- CsCuO (Cmcm): r2SCAN unit-cell volume (Z = 4) 312.7 Å³
- Ca2RuH6 (Fm-3m): PBE cell volume (Z = 4) 376.0 Å³
- alluaudite Na2MnFe2(PO4)3: r2SCAN+U unit cell volume 888.0 Å³, number of formula units Z 4
- KEuPO4 (Pnma): r2SCAN volume of the conventional unit cell 391.7 Å³, number of atoms in the cell 28
- PbCaH4 (Pmn21): PBE unit cell volume (Z = 2) 158.0 Å³
- Ga3BNP3 (Cm): MACE-MPA-0 (machine-learned potential) conventional cell volume (Z = 2) 260.6 Å³
- rutile-type RhO2: PBEsol cell volume (Z = 2) 61.38 Å³
- TaNb2ZrS8 (P-6m2): rev-vdW-DF2 cell volume V 240.3 Å³, number of atoms in the cell 12
- Mn3AlC (Pm-3m): SevenNet-0 (machine-learned potential) unit-cell volume 55.21 Å³, number of formula units Z 1
- TiLi2Al (Fm-3m): r2SCAN conventional cell volume 236.1 Å³, number of formula units Z 4
- Zr2AgAl (P4/mmm): HSE06 volume of the conventional unit cell (Z = 1) 77.51 Å³, volume per atom 19.38 Å³
- AlPSSe3 (P1): PBEsol volume of the conventional unit cell (Z = 1) 147.6 Å³
- ordered Sn0.1Si0.9 (Imm2): LDA unit-cell volume (20 atoms) 416.2 Å³, volume per atom 20.81 Å³
- Si2CN2H2 (Cmc21): r2SCAN+D4 unit cell volume (28 atoms) 254.0 Å³, volume per atom 9.070 Å³
- BaLa2Ru (R3m): HSE06 conventional cell volume (hexagonal axes) 474.1 Å³, number of formula units Z 3
- Ni2AuZn (P4/mmm): r2SCAN unit cell volume 51.32 Å³, number of formula units Z 1
- Na2AlBO4 (I-4): PBEsol unit-cell volume (16 atoms) 166.2 Å³, volume per atom 10.39 Å³
- In2ScN3 (P3m1): PBEsol unit cell volume (12 atoms) 180.3 Å³
- CdSn5O6 (P4mm): PBE+D3(BJ) unit cell volume (12 atoms) 211.4 Å³, volume per atom 17.62 Å³
- MgZn2HgTe4 (Pm): PBEsol conventional cell volume 246.3 Å³, number of formula units Z 1
- Na2SnZrSeS3 (Pm): r2SCAN cell volume V (Z = 1) 182.1 Å³
- YSc2Sn4 (Immm): PBEsol unit cell volume 347.9 Å³, number of atoms in the cell 14
- ordered TiNCl0.5Br0.5 (Pmm2): LDA unit cell volume 98.90 Å³, number of atoms in the cell 6
- Hf2ZrNbN4 (P4mm): HSE06 volume of the unit cell (8 atoms) 91.11 Å³